Computed values

[r2SCAN+rVV10 with HSE06 band edges] Immm Rb2PtS2(011) on Imma Zn2SnO4(010) [spinel (110)]: valence-band offset (Rb₂PtS₂ minus Zn₂SnO₄) = 1.34 eV, conduction-band offset (Rb₂PtS₂ minus Zn₂SnO₄) = 0.93 eV
[WC] (010) SrMg₅Pd₂ surface (Immm), 12.2-Å-thick slab: E_vac − EF = 2.63 eV
[PET-OMAD-S (machine-learned potential)] Cd4ZnS4Te (Imm2): bulk modulus = 57 GPa
[DFT (r2SCAN)] YAu₆In (Pmm2): In 5p orbital occupancy per atom = 2.5, indium 5p band centre (filled states only, Fermi level at zero) = -4.15 eV
[DFT (r2SCAN)] Fr₂NaHgF₆ (Fm-3m): nearest-neighbour bond length d(Hg–F) = 2.20 Å, nearest-neighbour bond length d(Na–F) = 2.34 Å, nearest-neighbour bond length d(Fr–F) = 3.21 Å
[r2SCAN + spin-orbit coupling] Cu2ZnGeSe4 (I-4) (remark: The undoped crystal's own electrons and holes change the coefficient by 10 μV/K or more up to 10¹⁹ per cm³ at 600 K and up to 10²⁰ at 900 K, and the second set's often at heavier doping and lower temperature too. Those values, of which some even have their sign reversed, hang on the gap, and on giving electrons and holes the same relaxation time. r2SCAN usually makes a gap too narrow. HSE06 gives these bands a gap of 0.99 eV): σa/τ (undoped, 300 K) = 0.0044 ×10¹⁸ per Ω m s, σa/τ (undoped, 600 K) = 0.20 ×10¹⁸ per Ω m s, σa/τ (undoped, 900 K) = 0.95 ×10¹⁸ per Ω m s, ratio of c-axis electrical conductivity to relaxation time at room temperature without doping = 0.0052 ×10¹⁸ per Ω m s, ratio of c-axis electrical conductivity to relaxation time at 600 K without doping = 0.21 ×10¹⁸ per Ω m s, ratio of c-axis electrical conductivity to relaxation time at 900 K without doping = 0.92 ×10¹⁸ per Ω m s
[DFT (PBEsol)] NaFeSb2O6 (R3) (remark: not the ground state; doubtful: it relaxed to a cell whose proportions differ from the given one's by over 8%): volume per atom = 13.1 Å3/atom
[r2SCAN+rVV10] Ag₂TaSbO₆ (P2₁/c): theoretical Eg (direct) = 1.31 eV